triclinic FeK$_{8}$S$_{16}$Sb$_{7}$ [No. 2] was studied in r2SCAN+rVV10, where its formation energy per atom equals -0.87 eV atom⁻¹.

tetragonal Re$_{5}$V$_{3}$ [No. 123] was studied in PBEsol, where its formation energy per atom equals -0.21 eV atom⁻¹.

Within r2SCAN+rVV10, monoclinic ClF$_{2}$RbTl$_{2}$ [No. 11] is found to have a formation energy per atom of -1.98 eV atom⁻¹.

tetragonal CoRhSc$_{2}$ [No. 123] was studied in r²SCAN, where its formation energy per atom equals -0.69 eV atom⁻¹.

Within r2SCAN+D3(BJ), Pt4S3Se5 [Pm] is found to have a formation energy per atom of -0.47 eV atom⁻¹.

Within r²SCAN, orthorhombic Cu$_{2}$GaY$_{2}$ [No. 65] is found to have a formation energy per atom of -0.42 eV atom⁻¹.

trigonal Ag$_{4}$Au$_{3}$In$_{3}$Pd$_{2}$ [No. 156] was studied in SevenNet-l3i5 (machine-learned potential), where its formation energy per atom equals -0.06 eV atom⁻¹.

monoclinic Au$_{5}$Cu [No. 12] was studied in PBEsol, where its formation energy per atom equals -0.01 eV atom⁻¹.